DFT results

Task: estimate the r²SCAN result for LiPb2NiO6 (lithium lead nickel oxide) (#1).
Answer: volume of the unit cell (10 atoms) 115.5 Å³

Q: What does MACE-MPA-0 (machine-learned potential) give for Nb3Co2Ni2Si5 (Pmm2)?
A: The cell volume V (12 atoms) is 177.1 Å³ and the volume per atom is 14.76 Å³.